{"formula": "tetragonal Sn₄GaRu₂Re", "sg": "No. 118", "xc": "DFT (r2SCAN)", "net magnetization [μ_B/atom]": 0.00}
{"formula": "rhombohedral OsCsF₆", "sg": "No. 166", "case": "strained +3.6% in shear between [1-100] and [11-20]", "xc": "DFT (PBEsol)", "net magnetization [μ_B/atom]": 0.38}
{"formula": "monoclinic IrNiFe₄", "sg": "No. 11", "xc": "DFT (r2SCAN)", "net magnetization [μ_B/atom]": 2.15}
{"formula": "cubic FeRuBa₂Se₆", "sg": "No. 225", "xc": "DFT (PBEsol)", "net magnetization [μ_B/atom]": 0.57}
{"formula": "monoclinic Mn₈Nb₃Ti", "sg": "No. 8", "xc": "DFT (r2SCAN)", "net magnetization [μ_B/atom]": 0.42}
{"formula": "trigonal VZnEu₂O₂S₂", "sg": "No. 156", "xc": "DFT (r2SCAN)", "net magnetization [μ_B/atom]": 0.00}
{"formula": "cubic FeWSi", "sg": "No. 216", "xc": "DFT (r2SCAN)", "net magnetization [μ_B/atom]": 0.00}
{"formula": "hexagonal Pb₃Y₅", "sg": "No. 193", "xc": "LAK", "net magnetization [μ_B/atom]": 0.00}
{"formula": "tetragonal Al₂MnV₃", "sg": "No. 99", "xc": "DFT (r2SCAN)", "net magnetization [μ_B/atom]": 0.08}
{"formula": "Li2BaSiO4", "sg": "P63cm", "xc": "DFT (r2SCAN)", "net magnetization [μ_B/atom]": 0.00}
{"formula": "triclinic PuTl₂CsI₆", "sg": "No. 1", "xc": "r2SCAN+rVV10", "net magnetization [μ_B/atom]": 0.00}
{"formula": "Mg2GeSiN4", "sg": "Pmn21", "xc": "r2SCAN+rVV10", "net magnetization [μ_B/atom]": 0.00}
{"formula": "Co2PtNi8", "sg": "C2/m", "case": "(001) surface, 16.1 Å film", "xc": "vdW-DF-C09", "net magnetization [μ_B/atom]": 0.82}
{"formula": "triclinic MoNb₂O₈", "sg": "No. 1", "xc": "hybrid DFT (HSE06)", "net magnetization [μ_B/atom]": 0.00}
{"formula": "AcMoO4", "sg": "I41/a", "xc": "r2SCAN+U", "net magnetization [μ_B/atom]": 0.00}
{"formula": "tetragonal Y₂PrMg₅", "sg": "No. 139", "xc": "DFT (PBEsol)", "net magnetization [μ_B/atom]": 0.32}
{"formula": "tetragonal SnCuV₂", "sg": "No. 131", "xc": "DFT (r2SCAN)", "net magnetization [μ_B/atom]": 0.00}
{"formula": "YC3N5", "sg": "Cm", "xc": "r2SCAN+rVV10", "net magnetization [μ_B/atom]": 0.00}
{"formula": "cubic UCsO₃", "sg": "No. 221", "xc": "r2SCAN+U", "net magnetization [μ_B/atom]": 0.00}
{"formula": "monoclinic CMn₂", "sg": "No. 12", "case": "parallel magnetic moments", "xc": "WC", "net magnetization [μ_B/atom]": 1.16}
{"formula": "triclinic KNiH₉C₂O₁₀", "sg": "No. 2", "xc": "r2SCAN+U", "net magnetization [μ_B/atom]": 0.09}
{"formula": "Hf4ZrMn5", "sg": "P4/mmm", "case": "spins ferromagnetic", "xc": "DFT (r2SCAN)", "net magnetization [μ_B/atom]": 0.28}
{"formula": "rhombohedral Re₆Eu₂S₁₁", "sg": "No. 167", "xc": "DFT (r2SCAN)", "net magnetization [μ_B/atom]": 0.74}
{"formula": "monoclinic PuCd₂Ag₃O₆", "sg": "No. 12", "xc": "r2SCAN+U", "net magnetization [μ_B/atom]": 0.00}